Calculated properties

Task: estimate the r2SCAN meta-GGA result for MgHf2Pd2 [P4/mbm].
Answer: field gradient Vzz (Mg) 1.23 ×10²¹ V/m², field gradient's asymmetry (Mg) 0.00, quadrupole coupling size (Mg) 5.94 MHz, highest NQR line (Mg) 1.78 MHz, field gradient Vzz (Hf) -14.7 ×10²¹ V/m² and field gradient's asymmetry (Hf) 0.76

Task: estimate the r2SCAN meta-GGA result for rhombohedral Sr$_2$Cu$_{15}$Zn$_2$ [R-3m].
Answer: width of hyperbolic range 0.00 eV and mean interband ε2 from 800 to 2500 nm 51

Task: estimate the r²SCAN+rVV10 result for AuRb$_{3}$Te$_{2}$ [R$\bar{3}$c].
Answer: electrons per atom (filled shells, Rb 4p) 6.0, band centre from the valence band top (filled shells, Rb 4p) -10.93 eV, electrons per atom (filled shells, Au 5d) 9.8, band centre from the valence band top (filled shells, Au 5d) -2.95 eV, electrons per atom (filled shells, Te 5s) 1.8 and band centre from the valence band top (filled shells, Te 5s) -9.58 eV

Task: estimate the optPBE-vdW result for orthorhombic BeCdSeTe [Pmm2] (+1% isotropic strain within the (100) plane).
Answer: lowest optical phonon at the zone centre (negative if imaginary) 63.49 cm⁻¹

Task: estimate the r2SCAN meta-GGA result for Mg2In5Bi [Pbam].
Answer: reflectance (450 nm) 84 %, reflectance (550 nm) 84 %, reflectance (633 nm) 84 % and reflectance (650 nm) 84 %

Task: estimate the SevenNet-l3i5 (machine-learned potential) result for monoclinic MgAg$_2$SnTe$_3$Se [Cm].
Answer: bulk modulus 37 GPa

Task: estimate the r²SCAN+U result for rhombohedral GaAlCr$_2$O$_6$ [R3].
Answer: mean phonon frequency (Ga) 234 cm-1, mean phonon frequency (Al) 408 cm-1, mean phonon frequency (Cr) 334 cm-1 and mean phonon frequency (O) 507 cm-1

Task: estimate the r2SCAN meta-GGA result for La3Pd2In9 [Immm].
Answer: states at the Fermi level 0.36 per eV per atom

Task: estimate the r2SCAN meta-GGA result for orthorhombic Sc$_2$RhPtAl$_4$ [Amm2].
Answer: interband ε2 (3 eV) 12 and interband ε2 (5 eV) 9.4

Q: What does r2SCAN meta-GGA give for tetragonal MgTiNb$_2$ [P4/nmm] (nonmagnetic calculation)?
A: The energy of formation is 0.15 eV/atom.

Q: What does r²SCAN+rVV10 give for tetragonal SrLaBi [I4/mmm]?
A: The field gradient Vzz (Sr) is -1.44 ×10²¹ V/m², the field gradient's asymmetry (Sr) is 0.00, the quadrupole coupling size (Sr) is 10.7 MHz, the highest NQR line (Sr) is 1.78 MHz, the field gradient Vzz (La) is -11.1 ×10²¹ V/m² and the field gradient's asymmetry (La) is 0.84.

Task: estimate the r²SCAN+rVV10 result for monoclinic Ba$_2$SrSn$_2$Sb$_4$ [C2/m].
Answer: unscreened plasma energy of free electrons 2.49 eV, least unscreened plasma energy over polarisations 1.16 eV, lowest plasmon 11.53 eV, sunlight absorbed by an opaque piece 54 %, daylight through a 10 nm film 30 % and width of hyperbolic range 0.13 eV

Q: What does PET-MAD-S 1.6 (machine-learned potential) give for tetragonal LiAgAl$_2$S$_4$ [I-4]?
A: The elastic constant C44 is 30.73 GPa, the Poisson's ratio (Hill average) is 0.322, the longitudinal speed of sound in a polycrystal is 5.291 km/s, the transverse speed of sound in a polycrystal is 2.709 km/s and the elastic Debye temperature is 329.6 K.

Q: What does HSE06 hybrid DFT give for rhombohedral CH$_2$CoO$_3$ [R-3]?
A: The calculated least direct gap is 4.41 eV.

Task: estimate the HSE06 hybrid DFT result for the (311) surface of YPtSb [F-43m] (ending in half a plane of Y over Pt, from the bulk band edges).
Answer: surface ionization energy 3.43 eV

Q: What does r²SCAN with HSE06 band edges give for a Si substitutional on Ga in tetragonal Sr$_2$GaNbO$_6$ [I4/m] (in the growth regime where the defect forms most readily) (remark: further charges may be stable)?
A: The formation energy with Fermi level in mid gap is -0.06 eV.

Task: estimate the r²SCAN+rVV10 with HSE06 band edges result for O on N's site in α-TiNI [Pmmn] (in equilibrium with the phases into which the crystal would decompose) (remark: further charges may be stable).
Answer: formation energy with Fermi level in mid gap -0.19 eV

Q: What does r²SCAN+U+rVV10 give for monoclinic KAgFeCl$_5$ [C2/c]?
A: The mean electron mass is 27.00 m_e.

Task: estimate the r²SCAN with HSE06 band edges result for a N substitutional on O in monoclinic Ca$_2$V$_2$O$_7$ [C2/m] (Wyckoff position 2c at (0, 0, 0.5), growth conditions giving the defect its lowest formation energy).
Answer: formation energy with Fermi level at valence band top (charge +3) -2.55 eV, formation energy with Fermi level at valence band top (charge +2) -1.73 eV and formation energy with Fermi level at valence band top (charge -1) 5.00 eV

Q: What does r2SCAN meta-GGA give for Sc5MgRu4 [P4/mmm]?
A: The resistivity times mean free path along worst axis is 11.5 ×10⁻¹⁶ Ω m².

Q: What does r2SCAN meta-GGA give for tetragonal Ca$_5$In$_4$Ga [P4/mmm]?
A: The plasma frequency is 5.93 eV, the rms Fermi velocity is 9.34 ×10⁵ m/s, the resistivity times mean free path is 13.4 ×10⁻¹⁶ Ω m², the lowest plasma frequency is 5.76 eV, the highest plasma frequency is 6.01 eV and the resistivity times mean free path along best axis is 12.9 ×10⁻¹⁶ Ω m².

Q: What does r²SCAN + SOC give for electron carriers in orthorhombic CaSc$_2$O$_4$ [Cmcm]?
A: The Seebeck coefficient at 300 K (doping 1e+18 per cm³) is -493 μV/K, the Seebeck coefficient at 300 K (doping 1e+19 per cm³) is -297 μV/K, the Seebeck coefficient at 300 K (doping 1e+20 per cm³) is -123 μV/K and the Seebeck coefficient at 300 K (doping 1e+21 per cm³) is -33 μV/K.

Q: What does r2SCAN meta-GGA give for monoclinic Sr$_3$Cu$_4$Au$_2$ [C2/m]?
A: The resistivity times mean free path along worst axis is 24.8 ×10⁻¹⁶ Ω m².

Task: estimate the r²SCAN+U result for monoclinic Mg$_2$Mn(PO$_4$)$_2$ [P2$_1$/c].
Answer: electron density of states mass 0.50 m_e, effective density of conduction states at 300 K 9e+18 per cm³, distance to the next conduction band of its spin 1.16 eV, hole density of states mass 19 m_e, effective density of valence states at 300 K 2.1e+21 per cm³ and distance to the next valence band of its spin 0.36 eV